DFT results

## trigonal AlPaVO6 (P312)
DFT-r2SCAN results
magnetic moment per formula unit: 1.00 μB

## rhombohedral TaNb2Co8Al (R3m)
DFT (LDA) results
magnetic moment per formula unit: 0.00 μB